MnSn5Se6 [C2/m, no. 12] was studied in r2SCAN+rVV10, where its elastic constant (C11) equals 88.2 GPa, its elastic constant (C12) equals 27.3 GPa, its elastic constant (C13) equals 37.8 GPa, its elastic constant (C22) equals 87.1 GPa, its elastic constant (C23) equals 43.1 GPa and its elastic constant (C33) equals 74.9 GPa. Ca2Cu3O5 [Cmmm, no. 65] was studied in r2SCAN, where its elastic constant (C44) equals 14.4 GPa, its elastic constant (C55) equals 27.9 GPa and its elastic constant (C66) equals 130 GPa. Within r2SCAN, LaAg2Al2 [P4/nmm, no. 129] is found to have an elastic constant (C11) of 132 GPa, an elastic constant (C12) of 45.0 GPa, an elastic constant (C13) of 70.1 GPa, an elastic constant (C33) of 109 GPa, an elastic constant (C44) of 44.0 GPa and an elastic constant (C66) of 28.9 GPa. Within r2SCAN, La2Au4GaSi3 [P-4m2, no. 115] is found to have an elastic constant (C11) of 169 GPa, an elastic constant (C12) of 66.7 GPa, an elastic constant (C13) of 97.3 GPa, an elastic constant (C33) of 151 GPa, an elastic constant (C44) of 59.0 GPa and an elastic constant (C66) of 44.4 GPa. Within r2SCAN, CaRuIn4 [Pmma] is found to have an elastic constant (C44) of 44.1 GPa, an elastic constant (C55) of 28.0 GPa and an elastic constant (C66) of 45.2 GPa. In5Te6 [C2/m, no. 12] was studied in r2SCAN+rVV10, where its elastic constant (C44) equals 26.5 GPa, its elastic constant (C55) equals 25.9 GPa, its elastic constant (C66) equals 22.1 GPa, its elastic constant (C15) equals -6.2 GPa, its elastic constant (C25) equals 5.1 GPa and its elastic constant (C35) equals -0.2 GPa. Within r2SCAN+U, K2Co(SO4)2·6H2O Tutton's salt is found to have an elastic constant (C44) of 10.3 GPa, an elastic constant (C55) of 15.7 GPa, an elastic constant (C66) of 9.5 GPa, an elastic constant (C15) of -4.5 GPa, an elastic constant (C25) of 0.0 GPa and an elastic constant (C35) of -1.3 GPa. Within r2SCAN, Ti4AgBi [Cmmm, no. 65] is found to have an elastic constant (C44) of 90.6 GPa, an elastic constant (C55) of 12.5 GPa and an elastic constant (C66) of 81.1 GPa.